trigonal Ga2Al2P3Bi (P3m1) by LDA -> unit-cell volume 177.5 Å³, number of formula units Z 1, volume per atom 22.18 Å³
tetragonal Ag2KRbSe2 (P4mm) by TM -> cell volume 157.8 Å³, number of formula units Z 1
rhombohedral AgCaSeCl (R-3m) by optB88-vdW (remark: doubtful: it relaxed to a cell whose proportions differ from the given one's by over 8%) -> unit cell volume (hexagonal axes) 577.4 Å³, number of atoms in the cell 24
In3Al2P2As3 (Imm2) by HSE06 -> conventional cell volume 500.8 Å³, number of atoms in the cell 20
hexagonal TiAlY3S7 (P6_3) by r2SCAN -> unit-cell volume (Z = 2) 499.0 Å³, volume per atom 20.79 Å³
cubic InY2Mg (Fm-3m) by r2SCAN -> volume of the unit cell (Z = 4) 424.8 Å³
monoclinic Al2Mg2BaN4 (Cm) by r2SCAN -> conventional cell volume (18 atoms) 230.9 Å³
orthorhombic RuOCl2 (Immm) by optB88-vdW -> volume of the unit cell 148.0 Å³, number of atoms in the cell 8
MoAl (Fd-3m) by EAM (force field) -> cell volume V (16 atoms) 273.5 Å³
Pd13Te2 (P-1) by r2SCAN -> unit-cell volume (Z = 1) 237.8 Å³
hexagonal WTeS (P6_3mc) by r2SCAN -> unit cell volume (6 atoms) 133.8 Å³
monoclinic BiSbSTe2 (C2/m) by r²SCAN+rVV10 -> volume of the unit cell 625.5 Å³, number of formula units Z 4
orthorhombic CuTi4AgPt4 (Pmm2) by r2SCAN -> volume of the conventional unit cell (Z = 1) 152.5 Å³
cubic TaGe (F-43m) by r2SCAN -> conventional cell volume (Z = 4) 196.9 Å³
orthorhombic Co2SrO3 (Cmmm) by PET-OMat-S (machine-learned potential) -> unit cell volume 164.3 Å³, number of formula units Z 2, volume per atom 13.69 Å³
monoclinic NbTa3N4 (C2) by PET-OMAD-S (machine-learned potential) -> unit-cell volume 170.6 Å³, number of formula units Z 2, volume per atom 10.66 Å³